Calculated properties

C6H3Cl2NO2 in P21/m | r²SCAN+D3(BJ) | cell volume V: 349.3 Å³ | number of formula units Z: 2
monoclinic MoS4Ta in #12 | PBE+D3(BJ) | unit cell volume (Z = 4): 431.9 Å³
rhombohedral KLu2NaO4 in #166 | r2SCAN | volume of the unit cell (hexagonal axes): 340.8 Å³ | number of atoms in the cell: 24
rhombohedral Mg2Pb2S5Sn in #160 | r2SCAN | unit cell volume (hexagonal axes): 678.8 Å³ | number of formula units Z: 3
orthorhombic Mo5Ta in #65 | PET-OMAD-S (machine-learned potential) | cell volume: 187.9 Å³ | number of formula units Z: 2 | volume per atom: 15.66 Å³
rock-salt KCl in Fm-3m | r2SCAN | cell volume V: 249.3 Å³ | number of atoms in the cell: 8 | volume per atom: 31.16 Å³
trigonal CsF6GeLi in #149 | PBEsol | unit cell volume (9 atoms): 151.3 Å³
cubic CuMgZnZr in #216 | HISS | volume of the conventional unit cell (16 atoms): 269.6 Å³
monoclinic O6SSr2Zn in #4 | r2SCAN | unit cell volume: 291.6 Å³ | number of atoms in the cell: 20 | volume per atom: 14.58 Å³
cubic Al7Ir in #225 | r2SCAN | volume of the conventional unit cell (Z = 4): 478.6 Å³
rhombohedral AgCaISe in #166 | r²SCAN+D3(BJ) | unit cell volume (hexagonal axes, Z = 6): 694.6 Å³
Sn3SiGe4 in Amm2 | SevenNet-0 (machine-learned potential) | conventional cell volume: 445.1 Å³ | number of atoms in the cell: 16
cubic Ba2O6SSr in #225 | PET-OMAD-S (machine-learned potential) | unit cell volume: 539.5 Å³ | number of atoms in the cell: 40
P2Se5 in Fdd2 | r2SCAN | volume of the unit cell (56 atoms): 1942 Å³
monoclinic Co2Nb3Rh in #8 | r2SCAN | unit cell volume (Z = 4): 348.8 Å³ | volume per atom: 14.53 Å³
TiMoN2 in P312 | PET-OMat-S (machine-learned potential) | volume of the conventional unit cell (12 atoms): 118.9 Å³ | volume per atom: 9.912 Å³